Crystal & Symmetry & System & Theory & Result \\
\hline
CsIrPbH$_6$ & R3m, No. 160 & - & G0W0 from r2SCAN (with r2SCAN's spin-orbit coupling added) & calculated lowest direct G₀W₀ quasiparticle gap including SOC 3.42 eV; lowest direct bandgap relative to the fundamental bandgap (one-shot GW with spin-orbit interaction) 0.11 eV \\
Al$_3$PAs$_2$ & P3m1, No. 156 & (10-10) biaxial strain, ε = -1% & GGA-PBEsol & calculated E$_{gap}$ 1.17 eV \\